Co5WSi4 (P4/mmm, no. 123); r2SCAN; density of states within about 0.2 eV of the Fermi level 0.275 states/eV per atom; spin polarisation near the Fermi level 49.71 %; shear modulus (Hill average) 97.16 GPa; Young's modulus (Hill average) 258.1 GPa; elastic constant C11 378.1 GPa; elastic constant C12 164.7 GPa